r²SCAN+rVV10 run on Al(111) on AlF3(11−20) (rhombohedral trifluoride structure) (remark: this method failed a lab check: a work of adhesion's change between two substrates) finished: work of separation = 0.20 J/m², adhesion work (no more than twice the surface energy of the metal) = 0.20 J/m², equilibrium contact angle = 144 deg
sX-LDA run on cubic MgZrRhIn [No. 216] finished: effective mass of electrons = 0.48 m₀
r²SCAN run on tetragonal RbLaMo2O8 [No. 126] finished: pressure coefficient of the band gap dE_g/dP = -52.6 meV/GPa, calculated volumetric deformation potential of the energy gap = 2.25 eV, calculated volume deformation potential of the minimum direct band gap = 2.84 eV, bulk modulus of elasticity = 42.8 GPa
r²SCAN run on monoclinic GePN3 [No. 4] finished: static dielectric constant κ = 8.6
r²SCAN run on orthorhombic LiZnInAsP [No. 25] finished: formation enthalpy = -0.51 eV atom⁻¹
r²SCAN run on SrRuN3 [P2/m] finished: plasma frequency ωp = 2.68 eV, √⟨v_F²⟩ = 3.40 ×10⁵ m/s, ρλ = 26.9 ×10⁻¹⁶ Ω m², ωp,min = 1.41 eV, largest principal plasma frequency = 3.92 eV, product of resistivity and electron mean free path along the most favourable axis = 14.0 ×10⁻¹⁶ Ω m²
r²SCAN+rVV10 run on WSe2(0001) grown on ZnO(0001)A finished: work of separation = 0.578 J/m², shortest nearest-neighbor distance across the interface = 2.75 angstrom, dipole-induced potential shift at the interface = -0.662 eV
GGA-PBEsol run on cubic Au3AsSe4 [No. 215] finished: V/N = 25.2 Å^3/atom
r²SCAN shifted to the HSE06 gap run on orthorhombic Ba2SiO4 [Pnma] finished: index of refraction along a at a wavelength of 589 nm = 1.83, refractive index along the b axis at 589 nm = 1.81, refractive index n in the crystallographic c direction at λ = 589 nm = 1.81 [measured: refractive index = 1.81 (at 589 nm, least principal value)]
r²SCAN+rVV10 run on HfSiSeS (25% S) [No. 129], disordered solid solution finished: alloy mixing energy E_mix = 6.4 meV per atom, Ω (regular solution model) = 0.102 eV per shared site, density ρ = 8.60 g/cm^3, volume expansion relative to Vegard's rule = 0.1 %
r²SCAN+U+rVV10 run on monoclinic TiNbI6 [No. 12] finished: on-site magnetic moment m_Nb = 1.27 μ_B
r²SCAN run on monoclinic P2Te2O9 [No. 9] (remark: without LO-TO splitting) finished: maximum zone-center phonon frequency (no LO-TO splitting) = 1114 1/cm